When substitutional Se on the I site (Se$_{\mathrm{I}}$) in HfI$_{4}$ in C2/c, no. 15 (frac. coords [0.06, 0.12, 0.62], Wyckoff symbol 8f) is calculated with r2SCAN+rVV10 with HSE06 band edges, the no. of unpaired electrons for defect charge +1 is 0.00, the no. of unpaired electrons for defect charge 0 is 1 and the no. of unpaired electrons for defect charge -1 is 0.00.
When Cr3Si in Pm-3n (-3% biaxial strain in the (111) plane) is calculated with DFT (LDA), the N(E) within ~0.2 eV of E$_{F}$ is 0.644 states/eV per atom.
When Al$_{3}$Tb in R$\bar{3}$m, no. 166 is calculated with DFT-r2SCAN, the absorption cross section per particle volume (C$_{abs}$/V) for a small sphere immersed in water, 400 to 700 nm is 10 μm²/μm³ and the absorption cross section per particle volume (C$_{abs}$/V) for a small sphere immersed in water, 700 to 1350 nm is 4.2 μm²/μm³.
We ran DFT-r2SCAN on half-Heusler SnNiZr (temperature: 300 K) and found that its wavenumber below which vibrational modes carry 50% of the heat current is 91 cm^-1 and its wavenumber below which vibrational modes carry 90% of the heat current is 173 cm^-1.
We ran r2SCAN+U on SnCoLi$_{2}$O$_{4}$ in C2, no. 5 and found that its hole eff. mass (a direction) is 2.0 m_e, its b-axis hole effective mass is 3.4 m_e and its hole effective mass perpendicular to the ab plane is 34 m_e.
We ran DFT-r2SCAN on SnCaSr in P2$_{1}$/m, no. 11 and found that its Ca–Sn nearest-neighbor distance is 3.17 Å and its Sr–Sn nearest-neighbor distance is 3.51 Å.
When cubic NaF(100) deposited on matlockite-type NdOCl(001) is calculated with r2SCAN+rVV10, the W$_{sep}$ is 0.19 J/m², the shortest interatomic distance across the interface is 2.96 Å and the interface dipole is -0.03 eV.
When Sn$_{3}$Ti$_{5}$O$_{16}$ in P$\bar{4}$m2, no. 115 (temperature: 300) is calculated with Boltzmann equation in r2SCAN+U, the r2SCAN+U BTE lattice thermal conductivity κ$_{lat}$ at 300 K, averaged over x, y and z is 6.10 W m-1 K-1, the smallest eigenvalue of the κ$_{lat}$ tensor (r2SCAN+U, T = 300 K) is 2.57 W m-1 K-1, the lattice thermal conductivity anisotropy κ$_{max}$/κ$_{min}$ at 300 K (r2SCAN+U) is 3.1, the mean phonon Γ/ω (r2SCAN+U, 300 K) is 3.7 % and the wave-like tunneling fraction of the lattice thermal conductivity at 300 K from the Boltzmann transport equation with r2SCAN+U is 13.41 %.
We ran r2SCAN+rVV10 on Ba2GeTe2Se2 in P21/m and found that its shear modulus μ is 14.7 GPa, its modulus of elasticity is 37.9 GPa, its Poisson's ratio ν is 0.29, its ρ is 5.34 g/cm³, its inverse volume compressibility is 29.8 GPa and its Ranganathan–Ostoja-Starzewski anisotropy index is 1.6.
We ran HISS on PtIrGe$_{2}$ in P2$_{1}$/m, no. 11 and found that its N(E) within ~0.2 eV of E$_{F}$ is 0.114 states/eV per atom.
We ran HSE06+D3 on BiSbSe$_{3}$ in Pnma, no. 62 and found that its mean atomic volume is 26.0 Å³ per atom.
When RhZnF$_{6}$ in P$\bar{3}$1c, no. 163 is calculated with DFT-r2SCAN, the Weiss constant θ is -18 K.
We ran DFT-r2SCAN on Pt$_{12}$Mn$_{4}$B in Im$\bar{3}$m, no. 229 and found that its bulk modulus B$_{0}$ is 221 GPa.
We ran DFT-HSE06 on CsBrCl2 in P63/mmc (+2% biaxial strain in the (0001) plane) (remark: doubtful) and found that its hole effective mass (harmonic mean over directions) is 2.485 m_e.
When cubic YSe(100) deposited on α-Zn$_{2}$SiO$_{4}$(11$\bar{2}$0) is calculated with r2SCAN+rVV10 (remark: this method failed a lab check: work of separation), the W$_{sep}$ is 1.58 J/m².
When EuCe$_{3}$O$_{4}$Br$_{4}$ in P4mm, no. 99 is calculated with r2SCAN+rVV10, the europium 4f occupation number per atom is 6.6, the E$_{F}$-referenced center of mass of the occupied Eu 4f partial DOS is -0.65 eV, the oxygen 2p occupation number per atom is 4.7, the E$_{F}$-referenced center of mass of the occupied O 2p partial DOS is -4.19 eV, the bromine 4p occupation number per atom is 5.4 and the E$_{F}$-referenced center of mass of the occupied Br 4p partial DOS is -3.97 eV.